{"formula": "SiAsS3", "sg": "C2/m", "xc": "LDA (VWN)", "remark": "doubtful", "mean electron mass [electron masses]": 0.54}
{"formula": "orthorhombic Ag₃La₂CsTe₅", "sg": "Cmcm", "xc": "r2SCAN+rVV10", "shear modulus [GPa]": 18, "Young's modulus [GPa]": 46}